Calculated properties

tetragonal Rb₃FeO₂ (No. 136); r2SCAN; total spin moment per formula unit 0.00 μB
tetragonal Cu₄MnTe₄ (No. 121); LDA; total spin moment 3.34 μB per formula unit
monoclinic RbLiB₂O₄ (No. 4); r2SCAN; total spin moment per formula unit 0.00 μB
cubic Ra₂CeOsO₆ (No. 225); r2SCAN; net magnetic moment 0.00 μB/formula unit
rhombohedral Cd₂Zr₃Se₈ (No. 166); r2SCAN+rVV10; magnetic moment 0.00 μB per formula unit
hexagonal UPtPb (No. 189); optB86b-vdW (remark: another spin order may be lower); net moment 2.71 μB/formula unit
tetragonal BaBiPo₃ (No. 129); r2SCAN+rVV10; total spin moment 0.00 μB per formula unit
tetragonal LuTiSi (No. 129); r2SCAN; net moment 0.54 μB/formula unit
tetragonal Fe₂Ni₄MgHgN₂ (No. 139); vdW-DF-C09 (remark: another spin order may be lower); total magnetic moment per formula unit 4.26 μB
MgCdSe2 (Pna21); HSE06; magnetic moment 0.00 μB per formula unit
orthorhombic LiBS₂ (No. 33); r2SCAN; magnetic moment 0.00 μB/formula unit
hexagonal LiNi₂CuB₂ (No. 171); r2SCAN; total spin moment 0.00 μB/formula unit
orthorhombic LiB₆C (No. 38); r2SCAN; magnetic moment per formula unit 0.00 μB
GdNiO2 (P4/mmm); TASK (remark: another spin order may be lower); magnetic moment 7.94 μB per formula unit
tetragonal LiAlSi₂O₆ (No. 82); r2SCAN; total spin moment 0.00 μB/formula unit
orthorhombic MgGe₂O₅ (No. 63); HSE06; total spin moment per formula unit 0.00 μB
orthorhombic CuCrTiS₄ (No. 74); LDA (remark: other calculations of this phase find no net moment); net magnetisation 2.94 μB per formula unit
MgMn4ZnAs4 (I-42m); r2SCAN; total magnetic moment 0.00 μB/formula unit
Cs2SrSi4 (P213); r2SCAN; net magnetic moment 0.00 μB/formula unit
VInO3 (P63/mmc); HSE06 (remark: another spin order may be lower); magnetic moment 2.0 μB/formula unit
cubic LiRuGa₂ (No. 225); rev-vdW-DF2; total magnetic moment 0.00 μB per formula unit
K2U2VSe6 (C2/m); r2SCAN+rVV10; total magnetic moment per formula unit 7.00 μB
CsMnSb (P4/nmm); r2SCAN+rVV10; total magnetic moment 0.00 μB/formula unit
V2Mn3Al (P4/mmm); WC (remark: doubtful); total magnetic moment per formula unit 2.73 μB